Formula & Symmetry & Functional & Remark & Result \\
\hline
RbCuGe2 & P42/mmc & AM05 & - & volume of the unit cell 363.2 Å³; number of atoms in the cell 8; volume per atom 45.40 Å³ \\
GaP & - & MS2 & - & volume of the unit cell 165.7 Å³; number of formula units Z 4; volume per atom 20.72 Å³ \\
Cu1 Rh2 Ru1 Zr8 & I4/mmm, tetragonal & r2SCAN & - & volume of the conventional unit cell 461.6 Å³; number of formula units Z 2 \\
Cd4MgBeSe5Te & Cm & HSE06 & - & unit cell volume 657.3 Å³; number of atoms in the cell 24 \\
tetragonal PbTi$_{2}$HfO$_{6}$ & P4/mmm & SevenNet-0 (machine-learned potential) & - & cell volume V 118.8 Å³; number of atoms in the cell 10 \\
rhombohedral Mg$_{2}$Hf$_{3}$N$_{4}$ & R$\bar{3}$m & r2SCAN & - & volume of the unit cell (hexagonal axes) 340.7 Å³; number of atoms in the cell 27 \\
hexagonal AlInO$_{3}$ & P6$_{3}$/mmc & PET-OMAD-S (machine-learned potential) & - & cell volume V (10 atoms) 109.4 Å³; volume per atom 10.94 Å³ \\
SnSi3 & P-4m2 & r2SCAN & - & cell volume 93.71 Å³; number of atoms in the cell 4 \\
tetragonal CsSrBrCl$_{2}$ & P4mm & rev-vdW-DF2 & - & volume of the conventional unit cell (Z = 1) 192.7 Å³ \\
orthorhombic CsRb$_{4}$I$_{2}$Cl$_{3}$ & Immm & PBEsol & - & cell volume 833.4 Å³; number of formula units Z 2 \\
InGa5As6 & P31m & GFN1-xTB (tight binding) & - & cell volume V 289.9 Å³; number of formula units Z 1; volume per atom 24.15 Å³ \\
trigonal ordered CuIn$_{0.5}$Ga$_{0.5}$O$_{2}$ & P$\bar{3}$m1 & PBE & - & unit cell volume 102.9 Å³; number of atoms in the cell 8; volume per atom 12.86 Å³ \\
TaCo3Si5 & Imm2 & PBEsol & - & unit-cell volume (18 atoms) 240.9 Å³ \\
NiAgCu4Al2 & R3m & PBEsol & - & volume of the unit cell (hexagonal axes) 300.4 Å³; number of atoms in the cell 24 \\
CuCo2Ni & P-6m2 & PBEsol & - & cell volume 42.54 Å³; number of formula units Z 1 \\
Fe4O3F5 & Cmcm & r2SCAN+U & - & unit cell volume (48 atoms) 540.5 Å³; volume per atom 11.26 Å³ \\
Bi1 Fe2 O6 Ti1 & R3, rhombohedral & MACE-MPA-0 (machine-learned potential) & - & volume of the conventional unit cell (hexagonal axes, 30 atoms) 366.2 Å³ \\
Cd3ZnTeS3 & R3m & r2SCAN & - & cell volume V (hexagonal axes) 621.3 Å³; number of atoms in the cell 24 \\
tetragonal Ni$_{2}$AgAl$_{3}$ & P4/mmm & PBEsol & - & unit cell volume (Z = 1) 78.59 Å³; volume per atom 13.10 Å³ \\
hexagonal In$_{2}$As & P6$_{3}$/mmc & PBEsol & - & unit cell volume 138.5 Å³; number of atoms in the cell 6 \\
tetragonal Ag$_{3}$InSb$_{2}$ & I4/mmm & PBEsol & - & cell volume (Z = 2) 275.8 Å³ \\
Ta2Au & I4/mmm & EAM (force field) & doubtful: it relaxed to a cell whose proportions differ from the given one's by over 8% & unit cell volume (6 atoms) 106.7 Å³ \\
rhombohedral WMoN$_{2}$ & R3 & PBEsol & - & unit cell volume (hexagonal axes) 354.8 Å³; number of formula units Z 9 \\
tetragonal Ta$_{3}$Ni$_{4}$ & I4/mmm & MACE-MPA-0 (machine-learned potential) & - & cell volume 196.2 Å³; number of atoms in the cell 14 \\
monoclinic YFeIn & C2/m & PBEsol & - & unit cell volume (Z = 4) 244.2 Å³ \\
orthorhombic Y$_{4}$Se$_{3}$O$_{4}$ & Amm2 & r2SCAN+D3(BJ)-ATM & - & conventional cell volume (Z = 2) 392.4 Å³ \\
Mg2Zn2SnSiO8 & Imm2 & MACE-MPA-0+D3(BJ) (machine-learned potential) & - & volume of the conventional unit cell 301.3 Å³; number of formula units Z 2 \\
orthorhombic VAsO$_{4}$ & Pnna & r2SCAN & - & cell volume V 286.8 Å³; number of atoms in the cell 24; volume per atom 11.95 Å³ \\
tetragonal ordered Sr$_{1.5}$Ca$_{0.5}$Mg & P4/mmm & PBEsol & - & unit cell volume 233.6 Å³; number of atoms in the cell 6; volume per atom 38.94 Å³ \\
orthorhombic HgZn$_{2}$SeTe$_{2}$ & Imm2 & PET-MAD-S 1.6 (machine-learned potential) & - & volume of the conventional unit cell 345.0 Å³; number of formula units Z 2 \\
rhombohedral Ga$_{4}$AlN$_{4}$P & R3m & PBEsol & - & volume of the unit cell (hexagonal axes) 381.7 Å³; number of atoms in the cell 30 \\
Cs2CdZnP2 & P-6m2 & PBEsol & - & conventional cell volume (6 atoms) 178.5 Å³ \\